Values from experiment

## TiCo3 (cubic, Pm-3m, 4 atoms per cell)
Measured results
volume of the conventional unit cell: 47.16 Å³